Computed values

* NiAl(111) on top of rhombohedral LaAlO3(0001): r2SCAN+rVV10 shortest interatomic distance across the interface 1.77 Å, dipole potential step across the interface 1.47 eV
* Mg2HfFe9 intermetallic (R-3m, No. 166): r2SCAN average Bader volume per Mg atom 5.8 Å³, average Bader volume per Hf atom 15.0 Å³, average Bader volume per Fe atom 15.7 Å³
* Li4Np3TiS8 (lithium neptunium titanium sulfide) (R-3m, No. 166): r2SCAN computed band-gap energy (incl. SOC) 0.00 eV
* K2CuMnBr6 (potassium copper manganese bromide) (I4/m, No. 87): r2SCAN+U+rVV10 computed VBM–CBM gap 0.16 eV
* Au5Al intermetallic (C2/m, No. 12): r2SCAN heat of formation -0.14 eV per atom
* Pd8Zn3P2 (palladium zinc phosphide) (Cmmm, No. 65): r2SCAN heat of formation -0.48 eV per atom
* rock-salt rubidium fluoride: PET-OMat, Reuss's bound at 300 K, on a structure that the potential relaxed and DFT didn't bulk elastic modulus 21 GPa [measured: bulk modulus 27.33 GPa (298 K, adiabatic)]
* beta-gallia (C2/m, No. 12), Be atom occupying a Ga lattice site (Be_Ga): HSE06 trap level E_t − E_v (1+/0) 0.55 eV, trap depth E_c − E_t (1+/0) 3.63 eV, trap level E_t − E_v (0/1-) 1.20 eV, trap depth E_c − E_t (0/1-) 2.99 eV
* HfVP (hafnium vanadium phosphide) (Pnma, No. 62): r2SCAN heat of formation -1.17 eV per atom
* Cs4YNp3S8 (R-3m): r2SCAN+rVV10 NN Y–S separation 2.78 Å, NN Np–S separation 2.82 Å, NN Cs–S separation 3.47 Å
* Cu2InAlS4 (copper indium aluminum sulfide) (I-42m, No. 121): r2SCAN EFG V_zz (Cu) -0.94 ×10²¹ V/m², η_Q(Cu) 0.00, magnitude of e²qQ/h at the Cu site 5.00 MHz, highest pure quadrupole resonance frequency of copper 2.50 MHz, EFG V_zz (In) 4.24 ×10²¹ V/m², η_Q(In) 0.00
* LaSbO3 (P21/m): r2SCAN+rVV10 hole density-of-states effective mass 1.9 mₑ, valence band effective density of states N_v at 300 K 6.4e+19 cm⁻³, valence-band separation E_v1 − E_v2 0.81 eV
* Ni18ThO20 (nickel thorium oxide) (P4/nmm, No. 129): r2SCAN+U net magnetic moment μ 0.00 Bohr magnetons per atom
* FH3O4S (Pnma, No. 62): r2SCAN+rVV10 electron effective mass m_e* along the a direction 0.54 mₑ, effective electron mass in the b direction 0.57 mₑ, m_e* along c 0.60 mₑ
* Ti2VCN2 (I4mm), neutral C vacancy, 30-atom cell: r2SCAN D(E) averaged from about 0.4 eV below to about 0.4 eV above E_F 0.447 states/eV per atom
* manganese(II) titanate (MnTiO3) (R3c, No. 161): r2SCAN+U spontaneous polarization P_s 90.7 μC cm⁻², upper limit of the energy barrier to polarisation reversal 40.3 meV per atom, upper bound on the polar well depth 40.3 meV per atom, upper bound on the theoretical polarization switching field 10.3 MV/cm, excess energy of the non-polar reference phase over the polar crystal 40.3 meV per atom
* AsBa2InO (P2_1/m, No. 11): r2SCAN+rVV10 n(As 4s) per atom summed over filled states 1.7, occupied As 4s band centre relative to the VBM -10.01 eV, n(As 4p) per atom summed over filled states 4.3, occupied As 4p band centre relative to the VBM -1.84 eV, n(O 2p) per atom summed over filled states 5.2, occupied O 2p band centre relative to the VBM -3.25 eV
* SrCu2Si2 (strontium copper silicide) (Fmmm, No. 69): TPSS D(E) averaged from about 0.4 eV below to about 0.4 eV above E_F 0.338 states/eV per atom
* In0.117Al0.883N (P63mc), random alloy: HSE06 computed band-gap energy (incl. SOC) 4.48 eV, computed bowing parameter b of the energy gap 5.29 eV
* Y8As3PS3 (R-3m): r2SCAN V/N 24.1 Å3/atom
* Sc3Fe4P4 (scandium iron phosphide) (Immm, No. 71): r2SCAN n(Sc 3d) per atom summed over filled states 2.0, barycentre of the filled part of the Sc 3d band referenced to the Fermi energy -2.92 eV, n(Fe 3d) per atom summed over filled states 6.8, barycentre of the filled part of the Fe 3d band referenced to the Fermi energy -2.71 eV, n(P 3p) per atom summed over filled states 4.0, barycentre of the filled part of the P 3p band referenced to the Fermi energy -4.61 eV
* TiTaMn6 (Fm-3m), (210) surface: r2SCAN E_surf 2.01 J m⁻²
* Mn3Co (P4/mmm): r2SCAN mean net atomic charge of Mn from Bader analysis 0.18 e, mean net atomic charge of Co from Bader analysis -0.55 e
* pyrite-type osmium disulfide (Pa-3, No. 205): r2SCAN + spin-orbit coupling valence-band spin splitting Δ_v 0.00 meV, α (VB spin splitting) 0.00 eV Å, energy separation of the spin-split conduction bands 0.00 meV, linear spin-splitting coefficient of the conduction band 0.00 eV Å